Calculated properties

| formula | symmetry | functional | me* (21° from [1−1−1]) [m0] |
|---|---|---|---|
| triclinic Sr3IrO6 | No. 1 | r2SCAN | 35 |